Computed values

1. Y₂Zr₂O₂N₂I₃F in P2₁/m, no. 11: r2SCAN+rVV10 magnetic moment 0.00 μB/formula unit
2. ScCo₆Ga₆ in Immm, no. 71: GGA-PBEsol (remark: the magnetic order is undecided) total spin moment 2.7 μB/formula unit
3. AlSiSe₃ in R3̄, no. 148: r2SCAN+rVV10 magnetic moment 0.00 μB per formula unit
4. Eu₃Ir₄Ge₄ in I4̄3m, no. 217: r²SCAN magnetic moment per formula unit 0.00 μB
5. CuTiSbS₄ in P2₁/m, no. 11: r2SCAN+rVV10 net magnetic moment 0.00 μB per formula unit
6. TaNF₂ in Imma, no. 74: r2SCAN+rVV10 magnetic moment 0.00 μB/formula unit
7. SrGa₂Se₄ (strontium selenogallate) in Cccm, no. 66: r²SCAN total magnetic moment per formula unit 0.00 μB
8. Mo2S5 in P1: r2SCAN+rVV10 total spin moment 0.00 μB/formula unit
9. La₂PbHO in I4̄m2, no. 119: r2SCAN+rVV10 total magnetic moment 0.00 μB per formula unit
10. MgTaCo2 in P4/mmm: LDA total magnetic moment 0.11 μB per formula unit
11. kochkarite (PbBi4Te7) in P-3m1: HSE06+D3 total magnetic moment 0.00 μB/formula unit
12. Sc₂Nb₃Al₂Si₂ in Pnma, no. 62: r²SCAN total magnetic moment 0.00 μB per formula unit
13. MnS₆F₂ in C2/m, no. 12: rev-vdW-DF2 (remark: other calculations of this phase find no net moment) total magnetic moment 5.00 μB per formula unit
14. Sc4Pb2O in I4/mmm: r²SCAN magnetic moment per formula unit 1.8 μB
15. Co₂Cu₄AgTi in Pmm2, no. 25: r²SCAN (remark: another spin order may be lower) M_tot per f.u. 2.25 μB
16. Fe2CoIr6 in P-31m: PBEsol+SOC (remark: another spin order may be lower) total magnetic moment per formula unit 6.40 μB
17. PrMgGe in P4/nmm, no. 129: r²SCAN (remark: 4f moments left out) total magnetic moment per formula unit 0.82 μB
18. Ta₂TcRh in Fm3̄m, no. 225: r²SCAN magnetic moment 0.00 μB per formula unit
19. Pd₅Au₂Sn in I4/mmm, no. 139: r²SCAN magnetic moment 0.00 μB per formula unit
20. NaGdCu2F8 in I422: r2SCAN+U (remark: the magnetic order is undecided) net magnetic moment 5.00 μB/formula unit
21. Mn₂₄ZrSi₇O₃₂F₁₆ in Cm, no. 8: r2SCAN+U M_tot per f.u. 0.00 μB
22. Sc₄Se₂S₃ in C2/m, no. 12: r²SCAN magnetic moment 0.00 μB/formula unit
23. FeIr₂NiC₂ in P6̄2m, no. 189: GGA-PBE (remark: another spin order may be lower) total spin moment 2.92 μB/formula unit
24. Al4Se3S2 in C2/m: r2SCAN+rVV10 magnetic moment per formula unit 0.00 μB
25. V₂OCl₂ in I4/mmm, no. 139: r²SCAN total spin moment 0.00 μB per formula unit
26. NbIO6 in P-421m: r2SCAN+rVV10 magnetic moment 0.00 μB/formula unit
27. FeBe5 in P-3m1: r²SCAN total spin moment 2.19 μB per formula unit
28. MgRhP in P6₃/mmc, no. 194: r2SCAN+rVV10 magnetic moment 0.00 μB per formula unit
29. NaNi₂F₆ in P4₂nm, no. 102: r²SCAN total magnetic moment per formula unit 0.00 μB
30. PbTi₂O₆ in C2/m, no. 12: r2SCAN+U net magnetic moment 0.00 μB per formula unit
31. ReO3-type aluminium fluoride: r²SCAN total magnetic moment per formula unit 0.00 μB
32. La₃ZnSi₃ in Imm2, no. 44: r²SCAN total spin moment per formula unit 0.00 μB